Computed values

MgMn2O4 [I41/amd], element: Mg / r2SCAN+U / energy above rivals once emptied of Mg 67 meV per atom